At the HSE06 hybrid DFT level, Al4Si3O12 (I-43d, No. 220) shows a unit-cell volume (Z = 4) of 1677 Å³. At the DFT (PBEsol) level, Cd3Mg2Se5 (R-3m, No. 166) shows a unit-cell volume (hexagonal axes) of 646.0 Å³ and a number of formula units Z of 3. At the DFT (PBE) level, GaBAs2 (R3m, No. 160) shows a unit-cell volume (hexagonal axes) of 224.0 Å³, a number of atoms in the cell of 12 and a volume per atom of 18.67 Å³. According to r2SCAN meta-GGA, Rh4Ni3Cr2 (C2/m, No. 12) has a unit-cell volume of 228.1 Å³ and a number of formula units Z of 2. According to MACE-MPA-0 (machine-learned potential), Sc2Sr3O5Se (P4/mmm, No. 123) has a unit-cell volume of 186.1 Å³ and a number of formula units Z of 1. According to r2SCAN meta-GGA, ZnGa5Al4 (I4) has a unit-cell volume (Z = 2) of 358.8 Å³ and a volume per atom of 17.94 Å³. At the r²SCANh level, Na3P (Fm-3m) shows a unit-cell volume of 329.8 Å³, a number of atoms in the cell of 16 and a volume per atom of 20.61 Å³. According to r2SCAN meta-GGA, Ca3Zn3Ga2 (Cmcm) has a unit-cell volume of 707.5 Å³, a number of formula units Z of 4 and a volume per atom of 22.11 Å³. According to LAK, BaGaSiH (P3m1) has a unit-cell volume (Z = 1) of 86.47 Å³. According to DFT (PBEsol), AgLaO3 (Pm-3m, No. 221) has a unit-cell volume of 66.03 Å³ and a number of formula units Z of 1. At the DFT-LDA level, Cu2Au7 (P-31m) shows a unit-cell volume (9 atoms) of 142.1 Å³. According to DFT-LDA, InHgF3 (Pm-3m) has a unit-cell volume of 87.73 Å³ and a number of formula units Z of 1. At the HSE06+D3(BJ) level, SrZnAsI (R-3m) shows a unit-cell volume (hexagonal axes, 24 atoms) of 677.9 Å³. According to r²SCAN+rVV10, RuCuO5 (Cmcm, No. 63) has a unit-cell volume of 312.5 Å³ and a number of formula units Z of 4. According to HSEsol, AlInMgTe4 (I-4, No. 82) has a unit-cell volume (Z = 2) of 468.3 Å³. At the r2SCAN meta-GGA level, NdLa3O4Se3 (Amm2, No. 38) shows a unit-cell volume (Z = 2) of 459.6 Å³ and a volume per atom of 20.89 Å³. At the DFT-LDA level, Cd3MgTe4 (C2/m, No. 12) shows a unit-cell volume of 413.2 Å³ and a number of atoms in the cell of 16. According to PET-OMat-S+D3(BJ) (machine-learned potential), YSc3InN5 (Cm) has a unit-cell volume (Z = 2) of 243.3 Å³. At the HSE06 hybrid DFT level, Cs2Ca2H2Cl3F (Cmcm) shows a unit-cell volume (Z = 4) of 1038 Å³ and a volume per atom of 25.95 Å³. At the vdW-DF-C09 level, SnCdSb2 (P3m1, No. 156) shows a unit-cell volume of 140.0 Å³ and a number of formula units Z of 1. According to PET-MAD-S 1.6 (machine-learned potential), In3B3PSb5 (Pmm2, No. 25) has a unit-cell volume (Z = 1) of 260.1 Å³. At the DFT-LDA level, AlB3N4 (P-6m2, No. 187) shows a unit-cell volume of 80.05 Å³ and a number of atoms in the cell of 8. At the DFT (PBEsol) level, Mo7CrN8 (P3m1) shows a unit-cell volume of 153.5 Å³, a number of atoms in the cell of 16 and a volume per atom of 9.595 Å³. At the r²SCAN+SOC level, In3Te (Imm2, No. 44) shows a unit-cell volume of 237.3 Å³ and a number of atoms in the cell of 8. According to r2SCAN meta-GGA, ZnMg4O5 (I4/m, No. 87) has a unit-cell volume of 186.8 Å³, a number of formula units Z of 2 and a volume per atom of 9.340 Å³. At the r2SCAN meta-GGA level, GaB5As6 (Pmm2) shows a unit-cell volume of 180.3 Å³, a number of formula units Z of 1 and a volume per atom of 15.03 Å³. According to PET-MAD-S 1.6 (machine-learned potential), Ga2PdLa (Cmcm, No. 63) has a unit-cell volume (Z = 4) of 342.0 Å³ and a volume per atom of 21.37 Å³. According to BEEF-vdW, RuNiLaGe2 (F222, No. 22) has a unit-cell volume (Z = 4) of 370.2 Å³ and a volume per atom of 18.51 Å³. At the DFT-LDA level, TaCs3S4 (I-43m, No. 217) shows a unit-cell volume (16 atoms) of 539.9 Å³. At the MACE-MPA-0 (machine-learned potential) level, ScLaB6C6 (R3m, No. 160) shows a unit-cell volume (hexagonal axes, Z = 3) of 403.4 Å³. At the PET-MAD-S 1.6 (machine-learned potential) level, CuAu-type GaInP2 shows a unit-cell volume of 91.47 Å³ and a number of formula units Z of 1. At the r2SCAN meta-GGA level, ZnAu3Mg (P2_1/m, No. 11) shows a unit-cell volume of 167.0 Å³ and a number of atoms in the cell of 10.